Calculated properties

When Pd₅AgSb (P4/mmm) is calculated with DFT-r2SCAN, the reflectance at a wavelength of 450 nm is 56 %, the reflectance at a wavelength of 550 nm is 56 %, the reflectance at a wavelength of 633 nm is 59 % and the reflectance at a wavelength of 650 nm is 60 %. We ran r²SCAN+rVV10 on carbon dioxide (CO₂) (P4₂/mnm) and found that its mean net atomic charge of C from Bader analysis is 2.39 e and its mean net atomic charge of O from Bader analysis is -1.19 e. When Sm₂O₂S(0001) [P3̄m1]/MoTe₂(0001) [P6₃/mmc] is calculated with r²SCAN+rVV10 with HSE06 band edges (remark: 4f levels left out), the valence band offset ΔEv (positive if lower in MoTe₂) is -0.686 eV and the conduction band offset ΔEc (positive if lower in MoTe₂) is 2.04 eV. When Pt₃AgO (Pmmm) is calculated with DFT-r2SCAN, the volumetric mass density is 16.05 g cm⁻³, the energy above the convex hull of competing phases is 108 meV atom⁻¹, the cohesive energy per atom is 4.68 eV per atom and the DOS at EF is 0.95 per eV per atom. We ran r²SCAN+rVV10 on amorphous gallium-antimony-tellurium-selenium (17 at.% Ga, 37 at.% Sb, 40 at.% Te and 6 at.% Se) (remark: a learned potential made the glass) and found that its harmonic cV at 500 K is 0.219 J/(g K) and its harmonic cV at 600 K is 0.220 J/(g K). We ran r²SCAN+D3(BJ) on HfTeSe (C2/m) (under an applied pressure of 4 GPa) and found that its lattice constant a is 13.85 Å, its b is 3.779 Å, its unit cell dimension c is 6.531 Å, its volumetric mass density is 8.360 g cm⁻³, its ⟨dNN⟩ is 2.705 Å and its min. Te–1NN distance is 2.848 Å. We ran DFT-HSE06 on CsUVCl₆ (P312) and found that its computed energy gap is 3.1 eV. We ran DFT-r2SCAN on CoAl2Cr3S8 (R3m) and found that its energy above the hull (EAH) is 0.0 meV atom⁻¹, its cohesive energy per atom is 4.36 eV per atom and its volumetric mass density is 3.55 g cm⁻³.